{"formula": "K₄RhSbCl₁₂", "sg": "P4/mmm", "case": "121Sb Mössbauer spectroscopy", "xc": "r2SCAN+rVV10", "δ(Sb) relative to InSb [mm/s]": 4.39, "Sb quadrupole interaction eQV_zz [mm/s]": -0.55, "principal component of the electric field gradient at the antimony site [×10²¹ V/m²]": 1.25, "antimony electric field gradient (EFG) asymmetry parameter": 0.00}
{"formula": "Na₂HfSnSe₄ (sodium hafnium tin selenide)", "sg": "P2/m", "xc": "r2SCAN+rVV10", "atomic volume [A^3/atom]": 24.4}
{"formula": "La6IrPt5", "sg": "C2/m", "xc": "r²SCAN", "real part of the dielectric function at 633 nm": -8.5, "imaginary part of the dielectric function at 633 nm": 28}
{"formula": "MgSnAsP", "sg": "Cc", "xc": "r²SCAN", "density ρ [g/cm^3]": 3.93, "energy above the convex hull of competing phases [meV/atom]": 2, "atomization energy per atom [eV/atom]": 3.22}
{"formula": "SrTiN₂ (strontium titanium nitride)", "sg": "I4̄2d", "xc": "r²SCAN", "remark": "doubtful", "effective mass of electrons [m0]": 1.68}
{"formula": "Y₆Cr₂InN₃ (yttrium chromium indium nitride)", "sg": "C2/m", "xc": "HSE", "remark": "not the ground state", "calculated E_gap [eV]": 0.00}
{"formula": "MgMoRu₂ intermetallic", "sg": "Fm3̄m", "xc": "r²SCAN", "elastic shear modulus [GPa]": 110, "modulus of elasticity in tension [GPa]": 284, "ν": 0.29, "density ρ [g/cm^3]": 9.24, "B [GPa]": 229, "A^U": 0.02}
{"formula": "Zr₃PbO (zirconium lead oxide)", "sg": "Cmcm", "case": "(010) surface plane, outermost layer 2 Zr, subsurface Zr and, on the other side, outermost layer 2 Pb, subsurface 2 Zr", "xc": "r²SCAN", "average surface energy of the two slab faces [J/m²]": 1.54, "average of the principal surface stresses (mean of both faces, tension positive) [N/m]": 3.2}
{"formula": "InZr₄SnN₄ (indium zirconium tin nitride)", "sg": "Cm", "xc": "PET-OMAD-S (machine-learned potential)", "VRH shear modulus G [GPa]": 42.78, "Hill-averaged Young's modulus [GPa]": 114.9, "ν (Hill average)": 0.343, "longitudinal wave speed c_L in a polycrystal [km s⁻¹]": 5.099, "transverse elastic wave velocity in the polycrystal [km s⁻¹]": 2.491, "Debye temperature Θ_D from the average sound velocity [K]": 332.2}
{"formula": "Al₂GeS", "sg": "I4̄2d", "xc": "Boltzmann equation in r2SCAN", "fraction of the phonon thermal conductivity carried by interband tunneling at 300 K (r2SCAN BTE) [%]": 1.48, "max-to-min anisotropy ratio of the phonon thermal conductivity at 300 K from r²SCAN BTE calculations": 1.06, "smallest principal value of the lattice thermal conductivity tensor at 300 K calculated with the r²SCAN functional [W/m-K]": 16.38, "⟨Γ/ω⟩ (phonon BTE, r2SCAN, 300 K) [%]": 0.72, "directionally averaged lattice thermal conductivity κ_L at 300 K from the r2SCAN phonon BTE [W/m-K]": 16.72}
{"formula": "10H-SiC", "sg": "P3m1", "xc": "r²SCAN", "silicon phonon band centre [cm-1]": 469, "carbon phonon band centre [cm-1]": 736}
{"formula": "Nb₃SiTe₆", "sg": "Pnma", "xc": "r2SCAN+rVV10", "mean energy of the filled tellurium 5p states measured from the Fermi level [eV]": -2.84}